Calculated properties

Q: What does r²SCAN+D3(BJ) give for TiTeSe2 (Pm)?
A: The shortest center-to-vertex distance in the Ti coordination polyhedron is 2.586 Å and the distance from Ti to its farthest first-shell neighbor is 3.049 Å.